DFT results

PBEsol predicts that InAl5SbAs5 (P3m1) (at 2 GPa) has a strong-absorption onset (α = 10 μm⁻¹) of 2.487 eV, a reflectivity at 589 nm of 35.64 %, an index of refraction at 589 nm of 3.951, an absorption index k at 589 nm of 0.207, an index of refraction at 193 nm of 1.095 and an absorption index k at 193 nm of 2.550.
TASK predicts that orthorhombic Ca3PSb (#59) (on the lattice of Sr3PSb) has a strong-absorption onset (α = 10 μm⁻¹) of 2.600 eV, a reflectivity at 589 nm of 24.21 %, an index of refraction at 589 nm of 2.937, an absorption index k at 589 nm of 0.032, an index of refraction at 193 nm of 1.321 and an absorption index k at 193 nm of 1.712.
HSE06 gives tetragonal SrSnO3 (I4/mcm) (-3.6% uniaxial strain along [110], other dimensions held) a strong-absorption onset (α = 10 μm⁻¹) of 5.612 eV, a reflectivity at 589 nm of 9.272 %, an index of refraction at 589 nm of 1.876, an absorption index k at 589 nm of 0.000, an index of refraction at 193 nm of 2.099 and an absorption index k at 193 nm of 0.220.
r²SCAN gives monoclinic Cu2HfS3 (#11) a strong-absorption onset (α = 10 μm⁻¹) of 2.106 eV, a reflectivity at 589 nm of 33.76 %, an index of refraction at 589 nm of 3.712, an absorption index k at 589 nm of 0.464, an index of refraction at 193 nm of 2.160 and an absorption index k at 193 nm of 1.284.
LC-ωPBE predicts that triclinic Na2Te2AsPO10 (#1) has a strong-absorption onset (α = 10 μm⁻¹) of 10.33 eV, a reflectivity at 589 nm of 5.265 %, an index of refraction at 589 nm of 1.596, an absorption index k at 589 nm of 0.000, an index of refraction at 193 nm of 1.694 and an absorption index k at 193 nm of 0.000.
HSE06+D3(BJ) gives Sr2TeI2 (P-3m1) a strong-absorption onset (α = 10 μm⁻¹) of 4.181 eV, a reflectivity at 589 nm of 12.48 %, an index of refraction at 589 nm of 2.092, an absorption index k at 589 nm of 0.000, an index of refraction at 193 nm of 2.494 and an absorption index k at 193 nm of 1.397.
revTPSS gives monoclinic AgYS2O8 (#12) a strong-absorption onset (α = 10 μm⁻¹) of 5.919 eV, a reflectivity at 589 nm of 6.898 %, an index of refraction at 589 nm of 1.712, an absorption index k at 589 nm of 0.000, an index of refraction at 193 nm of 2.229 and an absorption index k at 193 nm of 0.292.
r²SCAN gives Ir8Te5S7 (P1) (+1.2% biaxial strain in the (001) plane) a strong-absorption onset (α = 10 μm⁻¹) of 1.078 eV, a reflectivity at 589 nm of 49.29 %, an index of refraction at 589 nm of 4.329, an absorption index k at 589 nm of 2.397, an index of refraction at 193 nm of 1.770 and an absorption index k at 193 nm of 2.122.
mBJ predicts that orthorhombic Pb3MgS4 (#65) has a strong-absorption onset (α = 10 μm⁻¹) of 2.428 eV, a reflectivity at 589 nm of 31.97 %, an index of refraction at 589 nm of 3.592, an absorption index k at 589 nm of 0.181, an index of refraction at 193 nm of 0.992 and an absorption index k at 193 nm of 1.783.
HSEsol gives trigonal BaAgAlF6 (#149) (at 3 GPa) a strong-absorption onset (α = 10 μm⁻¹) of 8.294 eV, a reflectivity at 589 nm of 3.420 %, an index of refraction at 589 nm of 1.454, an absorption index k at 589 nm of 0.000, an index of refraction at 193 nm of 1.560 and an absorption index k at 193 nm of 0.017.
PBEsol predicts that Lu2MoWN6 (R3) has a strong-absorption onset (α = 10 μm⁻¹) of 1.609 eV, a reflectivity at 589 nm of 46.13 %, an index of refraction at 589 nm of 4.524, an index of refraction at 193 nm of 2.293 and an absorption index k at 193 nm of 1.655.
r²SCAN gives tetragonal Cs5AuO2Te (#123) a strong-absorption onset (α = 10 μm⁻¹) of 2.719 eV, a reflectivity at 589 nm of 12.84 %, an index of refraction at 589 nm of 2.116, an absorption index k at 589 nm of 0.022, an index of refraction at 193 nm of 1.451 and an absorption index k at 193 nm of 0.924.
DD-PBE0 predicts that monoclinic Mg3Al2P4 (#15) (at 3 GPa) has a strong-absorption onset (α = 10 μm⁻¹) of 3.286 eV, a reflectivity at 589 nm of 27.09 %, an index of refraction at 589 nm of 3.171, an absorption index k at 589 nm of 0.000, an index of refraction at 193 nm of 1.851 and an absorption index k at 193 nm of 2.910.
r²SCAN gives trigonal Zn5HgSe3Te3 (#156) (at 0.5 GPa) a strong-absorption onset (α = 10 μm⁻¹) of 2.828 eV, a reflectivity at 589 nm of 25.01 %, an index of refraction at 589 nm of 2.983, an absorption index k at 589 nm of 0.220, an index of refraction at 193 nm of 1.947 and an absorption index k at 193 nm of 2.224.
r²SCAN predicts that monoclinic NaZrPO5 (#15) (+1.2% biaxial strain in the (001) plane) has a strong-absorption onset (α = 10 μm⁻¹) of 5.181 eV, a reflectivity at 589 nm of 8.302 %, an index of refraction at 589 nm of 1.810, an absorption index k at 589 nm of 0.000, an index of refraction at 193 nm of 1.568 and an absorption index k at 193 nm of 1.024.
HSE06 predicts that tetragonal Be4HgTe5 (#119) has a strong-absorption onset (α = 10 μm⁻¹) of 2.634 eV, a reflectivity at 589 nm of 25.57 %, an index of refraction at 589 nm of 3.046, an absorption index k at 589 nm of 0.001, an index of refraction at 193 nm of 2.151 and an absorption index k at 193 nm of 2.935.
SCAN0 gives orthorhombic BaZn2Si2O7 (#63) (+4.5% shear strain between [100] and [001]) a strong-absorption onset (α = 10 μm⁻¹) of 7.689 eV, a reflectivity at 589 nm of 5.473 %, an index of refraction at 589 nm of 1.611, an absorption index k at 589 nm of 0.000, an index of refraction at 193 nm of 1.784 and an absorption index k at 193 nm of 0.001.
HSE06 predicts that rhombohedral yttrium borate (YBO3) (#167) has a strong-absorption onset (α = 10 μm⁻¹) of 8.027 eV, a reflectivity at 589 nm of 7.204 %, an index of refraction at 589 nm of 1.734, an absorption index k at 589 nm of 0.000, an index of refraction at 193 nm of 1.962 and an absorption index k at 193 nm of 0.000.
SCAN predicts that tetragonal InTe (I4/mcm) (+0.8% uniaxial strain along [001]) has a strong-absorption onset (α = 10 μm⁻¹) of 1.817 eV, a reflectivity at 589 nm of 43.91 %, an index of refraction at 589 nm of 4.723, an absorption index k at 589 nm of 0.963, an index of refraction at 193 nm of 1.002 and an absorption index k at 193 nm of 2.181.
PBEsol predicts that Zr4Au4AlGa3 (P-43m) (+3% uniaxial strain along [001], other dimensions held) has a strong-absorption onset (α = 10 μm⁻¹) of 1.191 eV, a reflectivity at 589 nm of 55.12 %, an index of refraction at 589 nm of 5.228, an absorption index k at 589 nm of 2.794, an index of refraction at 193 nm of 1.473 and an absorption index k at 193 nm of 2.002.
evGW0@r2SCAN predicts that monoclinic SrAg2SnS3Se (#4) has a strong-absorption onset (α = 10 μm⁻¹) of 2.863 eV, a reflectivity at 589 nm of 21.78 %, an index of refraction at 589 nm of 2.750, an absorption index k at 589 nm of 0.021, an index of refraction at 193 nm of 2.353 and an absorption index k at 193 nm of 1.695.
TPSSh gives cubic Fr2KInCl6 (#225) a strong-absorption onset (α = 10 μm⁻¹) of 5.611 eV, a reflectivity at 589 nm of 6.664 %, an index of refraction at 589 nm of 1.696, an absorption index k at 589 nm of 0.000, an index of refraction at 193 nm of 1.904 and an absorption index k at 193 nm of 0.007.
HSE06 predicts that LaInO3 (Pm-3m) has a strong-absorption onset (α = 10 μm⁻¹) of 5.350 eV, a reflectivity at 589 nm of 12.23 %, an index of refraction at 589 nm of 2.076, an absorption index k at 589 nm of 0.000, an index of refraction at 193 nm of 2.580 and an absorption index k at 193 nm of 1.331.